DFT results

SnGe₅N₈ (space group #216) (under biaxial strain of +1.6% in the (001) plane, other dimensions fixed) was studied in PBEsol, where its energy relative to the unstrained cell equals 7.912 meV/atom and its mean in-plane stress, positive in tension equals 7.236 GPa.